Calculated properties

PdCo5NiAgIn4 (Pmm2) / LDA / net magnetic moment: 0.47 μB per atom
Mg2PtAg (Fm-3m), (110) surface / RPBE (remark: relaxed again to a volume 12% larger than its try's) / adsorption energy of H by RPBE: -0.23 eV / adsorption energy of CO by RPBE: -0.88 eV / adsorption energy of H less that of CO by RPBE: 0.65 eV
Zr2RuC (P63/mmc) / r2SCAN / lowest optical phonon at the zone centre (negative if imaginary): 55.34 cm⁻¹
GaAs, doped with 10^17.3 cm⁻³ Mg, grown at 1000 °C with anion share 0 and 10^−4 bar of hydrogen, annealed at 600 °C / VASP (PBEsol) / log10 of the holes per cm³: 18.12 / log10 of the compensating charge per cm³: 13.99 / supersaturation: -0.780 eV